Computed values

1. hexagonal Li$_{2}$O$_{2}$ in #194: r2SCAN+rVV10 total spin moment 0.00 μB per formula unit
2. Na2Sc3Au4 in I4/mmm: r2SCAN+rVV10 net moment 0.00 μB/formula unit
3. TaSiN$_{3}$ in #194: r²SCAN net magnetic moment 0.00 μB/formula unit
4. NbS$_{2}$Cl$_{2}$ in #12: HSE06+D3 magnetic moment per formula unit 0.00 μB
5. NiFeCl$_{4}$ in #74: PBE total magnetic moment per formula unit 6.0 μB
6. La$_{2}$VTe$_{4}$ in #55: PBE magnetic moment per formula unit 0.00 μB
7. CuMo2N3 in P-6m2: r²SCAN magnetic moment per formula unit 0.00 μB
8. LuBi$_{3}$O$_{6}$ in #7: r²SCAN total magnetic moment 0.00 μB per formula unit